Calculated properties

r²SCAN run on SrCu2O4 (I41/a), at 300 K finished: cubic forces at classical thermal displacements percent of harmonic = 16, four phonon percent of heat carrying phonons scattering = 4, tunnelling percent of conductivity = 2
r²SCAN run on Al4InS7 (Pmn21), at 600 K finished: cubic forces at classical thermal displacements percent of harmonic = 25, four phonon percent of heat carrying phonons scattering = 19, tunnelling percent of conductivity = 15
r²SCAN run on GaBe2CuSe4 (I-42m), at 600 K finished: cubic forces at classical thermal displacements percent of harmonic = 25, four phonon percent of heat carrying phonons scattering = 17, tunnelling percent of conductivity = 2
r²SCAN run on Hf2Ge (I4/mcm), at 300 K finished: cubic forces at classical thermal displacements percent of harmonic = 11, four phonon percent of heat carrying phonons scattering = 5, tunnelling percent of conductivity = 0.00